| Crystal | Symmetry | Theory | Magnetic moment [μB/formula unit] |
|---|---|---|---|
| RbRu2P2 | #139 | r2SCAN+rVV10 | 0.00 |